1. C11H8Cl4N3ORe (P-1): r2SCAN+rVV10 hole mass (at 25° from [110]) 5.0 m_e, hole mass (at 20° from [1−1−1]) 11 m_e, hole mass (at 20° from [01−1]) 42 m_e
2. ordered Ba1.5Sr0.5Ag2Se3 (Cm): HSE energy of formation -1.38 eV/atom